compound	symmetry	case	theory	remark	result
MgGeO3	P21/m	at 300 K	r2SCAN+rVV10	-	phonon thermal conductivity (κph) 20 W/(m K); lattice thermal conductivity κ_pure of isotopically pure material 21 W/(m K); lattice contribution to the thermal conductivity with 100 nm grains 13 W/(m K); lattice thermal diffusivity αL 8.0 mm²/s; CV/V 2.47 MJ/(m³ K); heat-capacity-weighted anharmonic linewidth-to-frequency ratio in percent 1.2
monoclinic Cu2Al2Te3Se	C2, No. 5	at 600 K	r2SCAN+rVV10	-	phonon thermal conductivity (κph) 3.7 W/(m K); lattice thermal conductivity κ_pure of isotopically pure material 3.7 W/(m K); lattice contribution to the thermal conductivity with 100 nm grains 2.1 W/(m K); lattice thermal diffusivity αL 2.3 mm²/s; CV/V 1.59 MJ/(m³ K); heat-capacity-weighted anharmonic linewidth-to-frequency ratio in percent 4.3
monoclinic Sr2AgAuO4	C2/m, No. 12	at 300 K	r²SCAN	-	phonon thermal conductivity (κph) 6.0 W/(m K); lattice thermal conductivity κ_pure of isotopically pure material 6.0 W/(m K); lattice contribution to the thermal conductivity with 100 nm grains 4.2 W/(m K); lattice thermal diffusivity αL 2.6 mm²/s; CV/V 2.27 MJ/(m³ K); heat-capacity-weighted anharmonic linewidth-to-frequency ratio in percent 2.2
trigonal scandium(III) sulfide (Sc2S3)	P-3m1, No. 164	at 300 K	r2SCAN+rVV10	-	phonon thermal conductivity along the a axis 9.7 W/(m K); b-axis lattice thermal conductivity 9.7 W/(m K); phonon thermal conductivity parallel to c 1.8 W/(m K)
beta-nickel oxalate	-	at 600 K	r2SCAN+U	-	phonon thermal conductivity along the a axis 6.1 W/(m K); b-axis lattice thermal conductivity 2.5 W/(m K); phonon thermal conductivity parallel to c 3.3 W/(m K)
BaDyFe4O7	P1	at 300 K	r2SCAN+U	-	phonon thermal conductivity along the a axis 1.0 W/(m K); b-axis lattice thermal conductivity 1.4 W/(m K); phonon thermal conductivity parallel to c 1.2 W/(m K)
monoclinic aluminum selenide (Al2Se3)	Cc, No. 9	at 300 K	r²SCAN	-	phonon thermal conductivity (κph) 5.2 W/(m K); lattice thermal conductivity κ_pure of isotopically pure material 5.3 W/(m K); lattice contribution to the thermal conductivity with 100 nm grains 2.8 W/(m K); lattice thermal diffusivity αL 3.5 mm²/s; CV/V 1.47 MJ/(m³ K); heat-capacity-weighted anharmonic linewidth-to-frequency ratio in percent 0.95
CuIrF6	P-1	at 600 K	r²SCAN	-	phonon thermal conductivity along the a axis 2.9 W/(m K); b-axis lattice thermal conductivity 1.6 W/(m K); phonon thermal conductivity parallel to c 3.5 W/(m K)
rhombohedral Mg2P2Se6	R-3, No. 148	at 300 K	r2SCAN+rVV10	-	phonon thermal conductivity along the a axis 6.6 W/(m K); b-axis lattice thermal conductivity 6.6 W/(m K); phonon thermal conductivity parallel to c 1.2 W/(m K)
orthorhombic CsLaZnTe3	Cmcm, No. 63	at 300 K	r2SCAN+rVV10	-	phonon thermal conductivity along the a axis 1.4 W/(m K); b-axis lattice thermal conductivity 0.38 W/(m K); phonon thermal conductivity parallel to c 0.81 W/(m K)
tetragonal Sr2YFe3O8	P4/mmm, No. 123	at 300 K	r2SCAN+U	-	phonon thermal conductivity (κph) 4.5 W/(m K); lattice thermal conductivity κ_pure of isotopically pure material 4.5 W/(m K); lattice contribution to the thermal conductivity with 100 nm grains 3.4 W/(m K); lattice thermal diffusivity αL 1.7 mm²/s; CV/V 2.69 MJ/(m³ K); heat-capacity-weighted anharmonic linewidth-to-frequency ratio in percent 4.1
monoclinic Na2BeGeO4	P2_1/c, No. 14	at 600 K	r²SCAN	-	phonon thermal conductivity along the a axis 2.4 W/(m K); b-axis lattice thermal conductivity 2.1 W/(m K); phonon thermal conductivity parallel to c 1.8 W/(m K)
tetragonal CaCuF4	I4/mcm, No. 140	at 600 K	r²SCAN	-	phonon thermal conductivity along the a axis 2.6 W/(m K); b-axis lattice thermal conductivity 2.6 W/(m K); phonon thermal conductivity parallel to c 2.8 W/(m K)
monoclinic HfV2F8	C2/m, No. 12	at 600 K	r2SCAN+U	-	phonon thermal conductivity along the a axis 2.0 W/(m K); b-axis lattice thermal conductivity 3.1 W/(m K); phonon thermal conductivity parallel to c 2.5 W/(m K)
monoclinic barium gallate (BaGa2O4)	Cc, No. 9	at 300 K	r²SCAN	-	phonon thermal conductivity (κph) 2.7 W/(m K); lattice thermal conductivity κ_pure of isotopically pure material 2.7 W/(m K); lattice contribution to the thermal conductivity with 100 nm grains 1.9 W/(m K); lattice thermal diffusivity αL 1.4 mm²/s; CV/V 1.99 MJ/(m³ K); heat-capacity-weighted anharmonic linewidth-to-frequency ratio in percent 2.0
trigonal CaPbMnCl6	P-31c, No. 163	at 300 K	r2SCAN+U+rVV10	-	phonon thermal conductivity along the a axis 0.88 W/(m K); b-axis lattice thermal conductivity 0.88 W/(m K); phonon thermal conductivity parallel to c 0.86 W/(m K)
monoclinic Sr2YbNbO6	P2_1/c, No. 14	at 600 K	r²SCAN	-	phonon thermal conductivity along the a axis 1.8 W/(m K); b-axis lattice thermal conductivity 1.7 W/(m K); phonon thermal conductivity parallel to c 1.8 W/(m K)
tetragonal BeZnSn2As4	I-4, No. 82	at 600 K	r²SCAN	-	phonon thermal conductivity along the a axis 8.6 W/(m K); b-axis lattice thermal conductivity 8.6 W/(m K); phonon thermal conductivity parallel to c 7.4 W/(m K)
cubic Ba4SiAs4	P-43n, No. 218	at 300 K	r2SCAN+rVV10	-	phonon thermal conductivity (κph) 1.4 W/(m K); lattice thermal conductivity κ_pure of isotopically pure material 1.4 W/(m K); lattice contribution to the thermal conductivity with 100 nm grains 0.93 W/(m K); lattice thermal diffusivity αL 1.2 mm²/s; CV/V 1.21 MJ/(m³ K); heat-capacity-weighted anharmonic linewidth-to-frequency ratio in percent 2.0
AlPTe4	P-42c	at 300 K	r2SCAN+rVV10	-	phonon thermal conductivity (κph) 0.83 W/(m K); lattice thermal conductivity κ_pure of isotopically pure material 0.83 W/(m K); lattice contribution to the thermal conductivity with 100 nm grains 0.66 W/(m K); lattice thermal diffusivity αL 0.74 mm²/s; CV/V 1.11 MJ/(m³ K); heat-capacity-weighted anharmonic linewidth-to-frequency ratio in percent 2.9
orthorhombic Ba2Mn2O5	Pbam, No. 55	at 300 K	r2SCAN+U	-	phonon thermal conductivity along the a axis 5.8 W/(m K); b-axis lattice thermal conductivity 5.5 W/(m K); phonon thermal conductivity parallel to c 7.6 W/(m K)
hexagonal Ba3MgPt2O9	P6_3/mmc, No. 194	at 300 K	r²SCAN	metallic, and in good metals electrons carry most of the heat; the lattice part leaves out scattering by electrons, so may be too high	phonon thermal conductivity (κph) 3.2 W/(m K); lattice thermal conductivity κ_pure of isotopically pure material 3.3 W/(m K); lattice contribution to the thermal conductivity with 100 nm grains 2.4 W/(m K); lattice thermal diffusivity αL 1.3 mm²/s; CV/V 2.45 MJ/(m³ K); heat-capacity-weighted anharmonic linewidth-to-frequency ratio in percent 2.4
Al(IO3)3	P63	at 300 K	r²SCAN	-	phonon thermal conductivity along the a axis 2.2 W/(m K); b-axis lattice thermal conductivity 2.2 W/(m K); phonon thermal conductivity parallel to c 2.2 W/(m K)
scheelite-type hafnium silicate	I4_1/a, No. 88	at 600 K	r²SCAN	-	phonon thermal conductivity along the a axis 8.4 W/(m K); b-axis lattice thermal conductivity 8.4 W/(m K); phonon thermal conductivity parallel to c 5.6 W/(m K)
orthorhombic Ca3In2P4	Pnnm, No. 58	at 300 K	r²SCAN	-	phonon thermal conductivity (κph) 1.9 W/(m K); lattice thermal conductivity κ_pure of isotopically pure material 1.9 W/(m K); lattice contribution to the thermal conductivity with 100 nm grains 1.3 W/(m K); lattice thermal diffusivity αL 1.2 mm²/s; CV/V 1.60 MJ/(m³ K); heat-capacity-weighted anharmonic linewidth-to-frequency ratio in percent 3.0
chalcopyrite BeGeP2	-	at 300 K	r²SCAN	-	phonon thermal conductivity (κph) 68 W/(m K); lattice thermal conductivity κ_pure of isotopically pure material 81 W/(m K); lattice contribution to the thermal conductivity with 100 nm grains 16 W/(m K); lattice thermal diffusivity αL 36 mm²/s; CV/V 1.87 MJ/(m³ K); heat-capacity-weighted anharmonic linewidth-to-frequency ratio in percent 0.21
orthorhombic CsNaHfO3	Cmcm, No. 63	at 300 K	r²SCAN	-	phonon thermal conductivity (κph) 4.0 W/(m K); lattice thermal conductivity κ_pure of isotopically pure material 4.0 W/(m K); lattice contribution to the thermal conductivity with 100 nm grains 3.0 W/(m K); lattice thermal diffusivity αL 2.0 mm²/s; CV/V 2.01 MJ/(m³ K); heat-capacity-weighted anharmonic linewidth-to-frequency ratio in percent 2.2
rhombohedral ordered Cd0.5Zn0.5Se	R3m, No. 160	at 300 K	r2SCAN+rVV10	-	phonon thermal conductivity along the a axis 5.8 W/(m K); b-axis lattice thermal conductivity 5.8 W/(m K); phonon thermal conductivity parallel to c 5.3 W/(m K)
monoclinic Ba3Al2S6	C2/c, No. 15	at 300 K	r2SCAN+rVV10	-	phonon thermal conductivity along the a axis 1.3 W/(m K); b-axis lattice thermal conductivity 0.73 W/(m K); phonon thermal conductivity parallel to c 1.1 W/(m K)
monoclinic Sn2OF5	C2/m, No. 12	at 300 K	r²SCAN	-	phonon thermal conductivity along the a axis 1.4 W/(m K); b-axis lattice thermal conductivity 1.5 W/(m K); phonon thermal conductivity parallel to c 1.1 W/(m K)
YAlGeO5	Pbam	at 600 K	r²SCAN	-	phonon thermal conductivity (κph) 5.5 W/(m K); lattice thermal conductivity κ_pure of isotopically pure material 5.5 W/(m K); lattice contribution to the thermal conductivity with 100 nm grains 4.3 W/(m K); lattice thermal diffusivity αL 1.6 mm²/s; CV/V 3.54 MJ/(m³ K); heat-capacity-weighted anharmonic linewidth-to-frequency ratio in percent 2.8
ScAl2CON	R-3m	at 600 K	r²SCAN	-	phonon thermal conductivity (κph) 13 W/(m K); lattice thermal conductivity κ_pure of isotopically pure material 13 W/(m K); lattice contribution to the thermal conductivity with 100 nm grains 8.7 W/(m K); lattice thermal diffusivity αL 3.9 mm²/s; CV/V 3.34 MJ/(m³ K); heat-capacity-weighted anharmonic linewidth-to-frequency ratio in percent 2.1